Q: What does HSE06 give for PbCu2GeS4 (I-42m)?
A: The volume of the unit cell (16 atoms) is 340.2 Å³.

Task: estimate the HSE06 result for ordered TaTiS3Te0.5Se0.5 (Cm, monoclinic).
Answer: cell volume 555.2 Å³ and number of atoms in the cell 24

Task: estimate the PBE result for RhUTe (I4/mmm, tetragonal).
Answer: cell volume (12 atoms) 278.5 Å³

Q: What does PBEsol give for TiZr (Pmma, orthorhombic)?
A: The unit cell volume is 78.37 Å³ and the number of formula units Z is 2.